According to r2SCAN+rVV10 with HSE06 band edges, the Al(100)/AgIn$_{5}$Se$_{8}$(001) interface (remark: this method failed a lab check: a barrier's change between two metals on one substrate) has an electron Schottky barrier of -0.10 eV and a hole Schottky barrier of 1.28 eV. According to r2SCAN with HSE06 band edges, the Sc/InAlAs$_{2}$(110) interface (remark: this method failed a lab check: a barrier's change between two contacts on one III–V crystal; this method failed a lab check: a barrier's change between two nitrides or other such compounds on Si or Ge) has an electron Schottky barrier of 0.328 eV and a hole Schottky barrier of 1.03 eV. According to r2SCAN+rVV10 with HSE06 band edges, the Co$_{2}$FeAl(100)/NdSF(001) interface (remark: this method failed a lab check: a barrier's change between two metals on one substrate; 4f levels left out) has an electron Schottky barrier of -0.06 eV and a hole Schottky barrier of 2.11 eV. At the r2SCAN with HSE06 band edges level, the SnP$_{3}$/6H-SiC(000$\bar{1}$) interface (remark: this method failed its lab check) shows an electron Schottky barrier of 0.71 eV and a hole Schottky barrier of 2.20 eV.